DFT results

[PBEsol+D3(BJ)] CsCdAs (space group P4/nmm): cell volume V (6 atoms) = 170.4 Å³
[PET-OMat-S (machine-learned potential)] Al3 Li1 Ti2 (space group Cmmm, no. 65): cell volume V = 191.5 Å³, number of formula units Z = 2, volume per atom = 15.96 Å³
[DFT (r2SCAN)] Ba1 O6 Sb1 Sc1 Sr1 (space group Cm, no. 8): cell volume V = 270.0 Å³, number of formula units Z = 2
[LAK] Ba8 Ca8 Mg7 P16 Si1 (space group Pm, no. 6): cell volume V (40 atoms) = 1072 Å³
[PET-MAD-S 1.6 (machine-learned potential)] kesterite-type Cu2ZnGeS4: cell volume V = 297.0 Å³, number of formula units Z = 2
[DFT (r2SCAN)] Ge1 Pt14 Zn1 (space group R3m, no. 160): cell volume V (hexagonal axes, 48 atoms) = 726.7 Å³
[WC] CdInS2Cl (space group P2/m): cell volume V (5 atoms) = 117.6 Å³
[DFT (r2SCAN)] Be1 Te3 Zn2 (space group Imm2, no. 44): cell volume V = 317.6 Å³, number of atoms in the cell = 12
[DFT (PBEsol)] Cu2 Ru1 (space group Fm-3m, no. 225): cell volume V (12 atoms) = 180.5 Å³
[DFT (r2SCAN)] polar orthorhombic HfO2 (space group Pca2_1, no. 29): cell volume V = 133.5 Å³, number of formula units Z = 4, volume per atom = 11.13 Å³
[DFT (LDA)] Br3 K1 (space group P-1, no. 2): cell volume V = 260.3 Å³, number of atoms in the cell = 8, volume per atom = 32.54 Å³
[DFT (PBEsol)] Al2 Ga1 N4 Sc1 (space group P2/m, no. 10): cell volume V = 74.60 Å³, number of formula units Z = 1
[DFT (PBEsol)] MgSn2P2 (space group Cmc21): cell volume V (20 atoms) = 476.7 Å³, volume per atom = 23.84 Å³
[r²SCAN+rVV10] Ag1 Au1 F5 (space group C2/c, no. 15): cell volume V = 371.6 Å³, number of formula units Z = 4
[DFT (PBEsol)] Cd2 Hg1 S2 Se1 (space group P3m1, no. 156): cell volume V = 156.2 Å³, number of formula units Z = 1, volume per atom = 26.04 Å³
[MACE-MPA-0 (machine-learned potential)] ordered Hf2.5Zr0.5C (space group C2/m, no. 12): cell volume V (16 atoms) = 290.2 Å³, volume per atom = 18.14 Å³